Calculated properties

Within r2SCAN+U, Ba2V3F10 in No. 12 is found to have an elastic constant (C11) of 129 GPa, an elastic constant (C12) of 58.1 GPa, an elastic constant (C13) of 44.0 GPa, an elastic constant (C22) of 103 GPa, an elastic constant (C23) of 53.7 GPa and an elastic constant (C33) of 104 GPa.